ScTiN in R-3m by r2SCAN -> ΔH$_{f}$ -1.4 eV per atom
tetragonal GaNi$_{3}$La$_{2}$Ge$_{4}$ in P-4m2 by r2SCAN -> resistivity–mean free path product along the worst axis 40.0 ×10⁻¹⁶ Ω m²